DFT results

crystal	space group	system	functional	remark	result
FeCo<sub>2</sub>Pt	P4/mmm	-	MACE-MPA-0 (machine-learned potential)	-	lowest optical phonon at the zone centre (negative if imaginary) 117.6 cm⁻¹
langasite-type La<sub>3</sub>Zn<sub>3</sub>Ge<sub>2</sub>SbO<sub>14</sub>	-	hole transport	HSE06 with spin–orbit coupling	The holes are so heavy that they may hop rather than move in bands, which the calculation assumes	Seebeck coefficient at 900 K (doping 1e+18 per cm³) 845 μV/K; Seebeck coefficient at 900 K (doping 1e+19 per cm³) 646 μV/K; Seebeck coefficient at 900 K (doping 1e+20 per cm³) 448 μV/K; Seebeck coefficient at 900 K (doping 1e+21 per cm³) 248 μV/K
Nb<sub>2</sub>Ir<sub>3</sub>Co<sub>3</sub>	P-6m2	-	PBEsol+DMFT	-	largest lasting moment of a d shell in the paramagnet 0.363 μB; largest instantaneous moment of a d shell 1.721 μB; mass enhancement of the quasiparticles 1.520
Lu2CdSe4	Fd-3m	at 300 K	r2SCAN+rVV10	-	median free path (heat carriers) 120 nm; median speed (heat carriers) 1.8 km/s; median lifetime (heat carriers) 59 ps
K<sub>4</sub>NiPtSe<sub>4</sub>	Cm	-	SevenNet-l3i5 (machine-learned potential)	-	lowest optical phonon at the zone centre (negative if imaginary) 18.40 cm⁻¹
Ir<sub>5</sub>Sn<sub>6</sub>Bi	I4mm	-	r²SCAN	-	electrons per atom (filled shells, Ir 5d) 8.2; band centre from the Fermi level (filled shells, Ir 5d) -3.13 eV; electrons per atom (filled shells, Sn 5s) 1.4; band centre from the Fermi level (filled shells, Sn 5s) -8.17 eV; electrons per atom (filled shells, Sn 5p) 2.5; band centre from the Fermi level (filled shells, Sn 5p) -4.28 eV
RuPd4Zn5	Pmmm	-	r²SCAN	-	elastic constant (C44) 96.7 GPa; elastic constant (C55) 74.7 GPa; elastic constant (C66) 96.1 GPa
Cs2Pb2IBr5	Cm	-	PET-OMAD-S (machine-learned potential)	-	bulk modulus 16 GPa